First-principles data

When AsB5PSb3 [R3m] (-1.5% biaxial strain in the (10-10) plane) is calculated with PBEsol (remark: without LO-TO splitting), the highest optical phonon frequency at Γ is 779 cm^-1.
When In5MgSn4 [P4/mmm] is calculated with r2SCAN, the N(E_F) including spin-orbit coupling is 0.48 per eV per atom.